First-principles data

At the r²SCAN+rVV10 level, K3Y3USe8 (R-3m) shows an in-plane (ab) electron effective mass of 6.4 m_0.